TiNbSnC (space group P6_3mc) / r2SCAN+SOC / unit-cell volume 122.1 Å³ / number of formula units Z 2 / volume per atom 15.26 Å³
Rb5AuBi2 (space group C2/m) / r2SCAN+rVV10 / conventional cell volume 1437 Å³ / number of formula units Z 4 / volume per atom 44.91 Å³
TaPtSi (space group P-62m) / DFT-PBEsol / unit cell volume 134.8 Å³ / number of formula units Z 3
fluorite-type BaCl2 / DFT-PBE / unit-cell volume 400.5 Å³ / number of atoms in the cell 12